First-principles data

When Ti2N2O [P-3m1] is calculated with LDA (remark: doubtful: the gap is so narrow that the bands may be inverted), the hole conductivity effective mass (directional harmonic mean) is 0.237 m_e.
When RbTlIn2ICl3 [Pm, #6] is calculated with LDA (remark: doubtful: it includes the strain energy of another functional's geometry), the formation energy is -1.10 eV atom⁻¹.
When intermetallic Nb5Mo3 [P4/mmm, #123] (at p = 4.5 GPa) is calculated with PBEsol, the theoretical band-gap energy is 0.00 eV.
When intermetallic ScMg2Pt2 [Pmmn, #59] is calculated with r2SCAN, the absorption cross section per particle volume (C_abs/V) for a small sphere immersed in water, 400 to 700 nm is 26 μm²/μm³ and the absorption cross section per particle volume (C_abs/V) for a small sphere immersed in water, 700 to 1350 nm is 4.7 μm²/μm³.